Computed values

LaCoNi4H6 [P3m1] by r2SCAN -> cell volume (Z = 1) 104.9 Å³
NbCo [P-6m2] by PBEsol -> cell volume (Z = 1) 27.73 Å³
calcium fluorotitanate [Fm-3m, #225] by PET-MAD-S 1.6 (machine-learned potential) -> cell volume 559.5 Å³, number of formula units Z 4
GaZn₂PN₄ [I-42m, #121] by HSE06 -> cell volume (16 atoms) 169.3 Å³, volume per atom 10.58 Å³
cobalt(II) antimonate [P321, #150] by r2SCAN+U -> cell volume (Z = 3) 295.6 Å³
PbSb2O6-type calcium metaantimonate [P-31m, #162] by LDA -> cell volume 119.0 Å³, number of formula units Z 1, volume per atom 13.22 Å³
L10 NiFe [P4/mmm, #123] by EAM (force field) -> cell volume (2 atoms) 22.67 Å³, volume per atom 11.33 Å³
SnGeSi₅C₅ [Cm, #8] by PBEsol -> cell volume 402.1 Å³, number of atoms in the cell 24, volume per atom 16.76 Å³
C₆H₅ClN₆ [Pc, #7] by r2SCAN+rVV10 -> cell volume 386.3 Å³, number of atoms in the cell 36
SnZn₃S₄ [I-42m, #121] by PBEsol -> cell volume (Z = 2) 353.3 Å³
sulvanite Cu3NbSe4 [P-43m] by SCAN -> cell volume 178.6 Å³, number of atoms in the cell 8
AlGa₃SeTeS₄ [Cm, #8] by r2SCAN -> cell volume (20 atoms) 481.1 Å³
NbFeMg₃₀O₃₂ [P4/mmm, #123] by r2SCAN+U -> cell volume 604.8 Å³, number of atoms in the cell 64
AlAg₄Cu₄ [Cm, #8] by PBEsol -> cell volume (Z = 2) 254.3 Å³
Na3Sc2InS6 [C2/m] by PET-OMAD-S (machine-learned potential) -> cell volume (24 atoms) 481.9 Å³
AlSrSi [Cmcm, #63] by r2SCAN -> cell volume (Z = 4) 278.8 Å³